Sm2Pd2In [P4/mbm]
functional: r²SCAN
conventional cell volume (Z = 2): 229.0 Å³

Hf3S5Te [R3]
functional: HSE06+D3
conventional cell volume (hexagonal axes, 27 atoms): 662.7 Å³

Li2Nb2Rh2TlIn [P-4m2]
functional: r2SCAN+rVV10
conventional cell volume: 125.8 Å³
number of atoms in the cell: 8

Ba2GdInSe5 [Cmc21]
functional: vdW-DF-cx
conventional cell volume: 1052 Å³
number of formula units Z: 4

Sc4C2BiSb [P-6m2]
functional: r²SCAN
conventional cell volume: 147.2 Å³
number of formula units Z: 1

K2BaO2 [P-4m2]
functional: r2SCAN+rVV10
conventional cell volume: 114.2 Å³
number of formula units Z: 1

Sr2MgPBi [P4/mmm]
functional: AM05
conventional cell volume: 161.9 Å³
number of formula units Z: 1
volume per atom: 32.38 Å³

Bi2Sb2Se3Te3 [Pm]
functional: MACE-MPA-0+D3(BJ) (machine-learned potential)
conventional cell volume: 300.6 Å³
number of atoms in the cell: 10
volume per atom: 30.06 Å³